DFT results

NiMn$_{5}$Br$_{12}$ [No. 12]; r2SCAN+U+rVV10; Ni local moment: -1.64 μB